DFT results

Formula & Symmetry & Case & Method & Result \\
\hline
Sn₂Lu₂O₇ & No. 227 & Y_Lu center, 1 in 8 & BLYP & calculated widest gap near the Fermi level 3.031 eV; calculated gap between filled and empty levels 3.031 eV \\
BaAgBi & P4/nmm & (100) surface, 12.4 Å film & mTASK & calculated smallest direct gap 0.555 eV \\